{"formula": "Sc6Te3S2", "sg": "C2, no. 5", "xc": "r2SCAN+SOC", "conventional cell volume [Å³]": 516.0, "number of atoms in the cell": 22, "volume per atom [Å³]": 23.46}
{"formula": "Zr5TiO6", "sg": "P-6, no. 174", "xc": "AM05", "conventional cell volume (12 atoms) [Å³]": 145.9}
{"formula": "WNbPt2", "sg": "C2/m, no. 12", "xc": "DFT-PBEsol", "conventional cell volume [Å³]": 123.4, "number of formula units Z": 2}
{"formula": "γ-vanadium dihydride", "sg": "Fm-3m, no. 225", "xc": "DFT-PBE", "conventional cell volume (Z = 4) [Å³]": 74.59}
{"formula": "Sm2MgSe4", "sg": "Fd-3m, no. 227", "xc": "r2SCAN+rVV10", "conventional cell volume [Å³]": 1625, "number of formula units Z": 8}
{"formula": "HfSiGe2", "sg": "Amm2, no. 38", "xc": "PET-OMat-S (machine-learned potential)", "conventional cell volume (16 atoms) [Å³]": 350.5, "volume per atom [Å³]": 21.91}
{"formula": "cesium hexachloroplatinate", "sg": "Fm-3m, no. 225", "xc": "DFT-PBE", "conventional cell volume [Å³]": 1187, "number of formula units Z": 4}
{"formula": "Na4Li8Sn3P", "sg": "Pm-3m, no. 221", "xc": "DFT-r2SCAN", "conventional cell volume [Å³]": 305.8, "number of atoms in the cell": 16}